First-principles data

## Pt₃Ge₂ (Cmcm), (111) facet
r2SCAN meta-GGA results
work function: 5.04 eV

## lithium zinc phosphide (F4̄3m)
r²SCANh results
calculated band gap: 2.03 eV
observed: band gap 2.04 eV (half-Heusler)

## molybdenum pentafluoride (Pbcm)
r²SCAN+U+rVV10 results
shear modulus: 9.5 GPa
Young's modulus: 23.7 GPa
Poisson ratio: 0.24
density: 3.64 g/cm³
hydrostatic bulk modulus: 14.8 GPa
universal anisotropy index: 0.70
observed: MoF5 (monoclinic, C2/m): density 3.5 g/cm³ (298 K)

## CaMg8Ga4 (I4/mmm)
r2SCAN meta-GGA results
colour CIELAB (L*): 89
colour CIELAB (a*): 1
colour CIELAB (b*): -1
colour CIELAB (C*): 1

## Ca2Au4ZnSi3 (P-4m2)
r2SCAN meta-GGA results
states at the Fermi level per eV per atom of its element (Ca 3d): 0.40
states at the Fermi level per eV per atom of its element (Au 5d): 0.11
states at the Fermi level per eV per atom of its element (Zn 3d): 0.008
states at the Fermi level per eV per atom of its element (Si 3p): 0.46

## IrRhMg₂O₆ (R3), at 300 K
r2SCAN meta-GGA results
frequency below which heat is carried in 100 nm grains (50%): 97 cm-1
frequency below which heat is carried in 100 nm grains (90%): 197 cm-1

## NbAlCa₂O₆ (C2/m)
r2SCAN meta-GGA results
mean electron effective mass: 1.40 m_e

## Zn₄Mg₇La₃ (C2/m)
r2SCAN meta-GGA results
shear modulus: 21.2 GPa
Young's modulus: 55.2 GPa
Poisson ratio: 0.30
density: 4.24 g/cm³
hydrostatic bulk modulus: 46.4 GPa
universal anisotropy index: 1.1

## Bi₈Pd₃La₄ (P4̄m2)
r²SCAN+rVV10 results
density: 9.88 g/cm³

## SnNi₂Zr₂ (P4/mbm)
r2SCAN meta-GGA results
states at the Fermi level: 0.46 per eV per atom

## Os in contact with Si(111)
r2SCAN meta-GGA results
interface energy: 1.00 J/m²

## BaCaCu2 (Amm2)
r2SCAN meta-GGA results
interband ε2 (3 eV): 5.7
interband ε2 (5 eV): 2.9

## Pr₃AsS₅Cl₂ (Cc)
r²SCAN shifted to the HSE06 gap results
remark: 4f levels left out
onset of direct absorption at 1 per μm: 3.17 eV
calculated onset above band gap: 0.04 eV
onset of direct absorption at 10 per μm: 3.69 eV
direct absorption at 589 nm: 0.00 per μm
efficiency of an ideal solar cell 0.5 μm thick by direct absorption: 2.9 %

## InTl₂Fr (P2₁/m)
r2SCAN meta-GGA results
unscreened plasma energy of free electrons: 3.82 eV
least unscreened plasma energy over polarisations: 1.04 eV
lowest plasmon: 7.90 eV
plasmonic quality −ε1/ε2 at 633 nm: 0.09
sunlight absorbed by an opaque piece: 40 %

## rhombohedral bismuth triiodide (R3̄)
r²SCAN with spin–orbit coupling results
undoped Seebeck coefficient (a, 900 K): -517 μV/K
undoped Seebeck coefficient (c, 900 K): -253 μV/K

## Sn₃Mn₃La₂Ba (P4/nmm), (001) facet
r2SCAN meta-GGA results
work function: 1.75 eV

## Sn₂RhRu₃Fe₂ (Pn3̄m)
r2SCAN meta-GGA results
largest atomic moment: 3.40 μB
magnetisation: 0.90 T
size of the spin polarisation at Fermi level: 53 %
lead of parallel spins over the best other order: 199 meV per magnetic atom

## Pd2AgCu3 (I4/mmm)
DFT (PBEsol) results
density of states within about 0.4 eV of the Fermi level: 0.313 states/eV per atom
shear modulus (Hill average): 45.20 GPa
Young's modulus (Hill average): 124.5 GPa
elastic constant C11: 280.4 GPa
elastic constant C12: 66.60 GPa
elastic constant C13: 160.0 GPa

## TiHfBa₂O₆ (P4mm), Hf-on-Ba antisite
r²SCAN with HSE06 band edges results
remark: further charges may be stable
emission width at 300 K (hole capture at charge +1): 0.65 eV

## IrNbTa₆ (Cmmm)
r2SCAN meta-GGA results
width of hyperbolic range: 0.00 eV
mean interband ε2 from 800 to 2500 nm: 44

## Pd₆YSi₄ (P6̄m2)
r2SCAN meta-GGA results
resistivity times mean free path along worst axis: 26.3 ×10⁻¹⁶ Ω m²

## InPt₂Y₂ (P4/mbm), -1.5% biaxial strain in the (001) plane
r2SCAN meta-GGA results
strain normal to the (001) plane: 1.808 %

## CoNb8N9 (P-6m2)
r2SCAN meta-GGA results
remark: the magnetic order is undecided
largest atomic moment: 1.85 μB
magnetisation: 0.00 T
size of the spin polarisation at Fermi level: 0.00 %
lead of parallel spins over the best other order: -2.6 meV per magnetic atom

## Mg2Au9Zn (P4/mmm)
r2SCAN meta-GGA results
plasma frequency: 7.69 eV
rms Fermi velocity: 11.4 ×10⁵ m/s
resistivity times mean free path: 9.71 ×10⁻¹⁶ Ω m²
lowest plasma frequency: 7.69 eV
highest plasma frequency: 7.70 eV
resistivity times mean free path along best axis: 9.67 ×10⁻¹⁶ Ω m²